| Compound | Space group | Case | Method | Upper cut-off frequency enclosing 50% of the integrated spectral thermal conductivity κ(ω) for 100 nm grains [cm⁻¹] | Upper cut-off frequency enclosing 90% of the integrated spectral thermal conductivity κ(ω) for 100 nm grains [cm⁻¹] |
|---|---|---|---|---|---|
| SrAl4Sb2O12 | I4/m | at 600 K | r2SCAN | 104 | 376 |
| BeIn2S4 | I-42m | 600 K | r2SCAN | 49 | 88 |
| FeTh2S5 | C2/c | at 300 K | r2SCAN | 45 | 137 |
| Cu2HgSnS4 | Pmn21 | at 300 K | r2SCAN | 35 | 101 |